Calculated properties

V3Pd13 (Amm2) / DFT-r2SCAN / net magnetic moment μ 0.00 μB per atom
Ti4CoPd (P4/mmm) / DFT-PBEsol / net magnetic moment μ 0.06 μB per atom
SrCu3O4 (Cmmm) / DFT-HSE06 (remark: doubtful) / net magnetic moment μ 0.12 μB per atom
orthorhombic CaHfS₃ (calcium hafnium sulfide) (Pnma, no. 62) / r2SCANh / net magnetic moment μ 0.00 μB per atom
Rb2UBr6 (Fm-3m), +1.5% biaxial strain in the (001) plane / v2-sregTM / net magnetic moment μ 0.22 μB per atom
tetragonal HgCoBr₄ (P4̄2c, no. 112) / r2SCAN+U+rVV10 / net magnetic moment μ 0.50 μB per atom
trigonal Cs₃Ag₂CoCl₉ (P3̄m1, no. 164) / r2SCAN+U+rVV10 / net magnetic moment μ 0.00 μB per atom
Sr2YPuO6 (P21/c) / DFT-r2SCAN / net magnetic moment μ 0.00 μB per atom
AgSn3Te4 (P2/c) / r2SCAN+rVV10 / net magnetic moment μ 0.00 μB per atom
triclinic FeTe₆O₁₃ (P1̄, no. 2) / r2SCAN+U / net magnetic moment μ 0.00 μB per atom
orthorhombic CuGeO3 (Pmma) / r2SCAN+U / net magnetic moment μ 0.00 μB per atom
V2AuGe (Pmmn) / DFT-r2SCAN / net magnetic moment μ 0.00 μB per atom
orthorhombic FeGa (Cmcm, no. 63) / DFT-PBEsol (remark: not the ground state) / net magnetic moment μ 0.91 μB per atom
NbP (I41md) / DFT-r2SCAN / net magnetic moment μ 0.00 μB per atom
orthorhombic NiPd₄Au₂ (Cmmm, no. 65) / DFT-r2SCAN / net magnetic moment μ 0.00 μB per atom
TaMoN (P4/nmm) / DFT-r2SCAN / net magnetic moment μ 0.00 μB per atom
tetragonal Lu₂Os (I4/mmm, no. 139) / DFT-r2SCAN / net magnetic moment μ 0.00 μB per atom
NaAlTe2 (I4/mcm) / DFT-r2SCAN / net magnetic moment μ 0.00 μB per atom
orthorhombic LiTaNb₂N₄ (Pmma, no. 51) / DFT-r2SCAN / net magnetic moment μ 0.00 μB per atom
Li3Pu2Cl8 (P-1) / DFT-r2SCAN / net magnetic moment μ 0.85 μB per atom
B2 TiCo (Pm-3m), +3% biaxial strain in the (110) plane / DFT-r2SCAN / net magnetic moment μ 0.44 μB per atom
tetragonal Pt₂PdGa (I4/mmm, no. 139) / DFT-PBEsol / net magnetic moment μ 0.00 μB per atom
Ag2ZnSiS4 (Pc) / DFT-r2SCAN / net magnetic moment μ 0.00 μB per atom
double perovskite Cs₂NaScF₆ / DFT-r2SCAN / net magnetic moment μ 0.00 μB per atom
tetragonal MgPdInSb₃ (P4/nmm, no. 129) / r2SCAN+rVV10 / net magnetic moment μ 0.00 μB per atom
orthorhombic Y₂FeNi (Amm2, no. 38) / DFT-r2SCAN / net magnetic moment μ 0.00 μB per atom
cubic ScMgRhSn (F4̄3m, no. 216) / DFT-r2SCAN / net magnetic moment μ 0.00 μB per atom
orthorhombic Gd₂GeO₅ (Pnma, no. 62) / DFT-r2SCAN / net magnetic moment μ 0.44 μB per atom
tetragonal Mn₅Ga₂Al (I4/mmm, no. 139) / v2-sregTM (remark: not the ground state) / net magnetic moment μ 1.21 μB per atom
triclinic Ba₂Ti₁₁O₂₄ (P1, no. 1) / r2SCAN+U / net magnetic moment μ 0.00 μB per atom
SrMg3Pd (Pm-3m) / DFT-r2SCAN / net magnetic moment μ 0.07 μB per atom
triclinic Li₅V₇O₁₂ (P1, no. 1) / r2SCAN+U / net magnetic moment μ 0.00 μB per atom